DFT results

Crystal	Symmetry	Method	Highest phonon energy [meV]
hexagonal SnZrScC	#186	DFT (r2SCAN)	70
monoclinic ordered W0.75Mo0.25	#10	PBEsol + SOC	32